L12 MnPd$_3$
functional: r2SCAN meta-GGA
lowest optical-branch frequency at the BZ center (negative for an imaginary mode): 140.5 1/cm

Mg$_3$BN$_3$ in P4/mmm, ε_[001] = +1.2%, uniaxial
functional: DFT (PBEsol)
lowest optical-branch frequency at the BZ center (negative for an imaginary mode): 146.1 1/cm
isotropic average of the lattice thermal conductivity tensor at 300 K: 15.54 W/mK
κ$_L$ perpendicular to c at 300 K: 17.79 W/mK
average κ$_L$ at 300 K (isotopically pure): 15.98 W/mK

Ag2Ga2S3Te in C2, +1.5% biaxial strain in the (010) plane, other dimensions held
functional: PET-OMat-S (machine-learned potential)
lowest optical-branch frequency at the BZ center (negative for an imaginary mode): 34.27 1/cm

K2TeS2 in Cmc21
functional: DFT (PBEsol)
lowest optical-branch frequency at the BZ center (negative for an imaginary mode): 67.77 1/cm

Ta$_2$WGeSi$_5$ in C2
functional: PET-OMat-S (machine-learned potential)
lowest optical-branch frequency at the BZ center (negative for an imaginary mode): 116.9 1/cm

TiWSi in Pnma
functional: PET-OMat-S (machine-learned potential)
lowest optical-branch frequency at the BZ center (negative for an imaginary mode): 105.6 1/cm

Zr$_2$Sc$_4$FeAs$_2$ in Amm2
functional: SevenNet-0 (machine-learned potential)
remark: doubtful: it relaxed to a cell whose proportions differ from the given one's by over 8%
lowest optical-branch frequency at the BZ center (negative for an imaginary mode): 88.29 1/cm

TaMo$_3$CN in Cm
functional: PET-OMat-S (machine-learned potential)
lowest optical-branch frequency at the BZ center (negative for an imaginary mode): 118.0 1/cm